Computed values

Within r2SCAN, CdP4O11 (P-1, no. 2) is found to have a unit cell volume of 867.2 Å³, a number of atoms in the cell of 64 and a volume per atom of 13.55 Å³.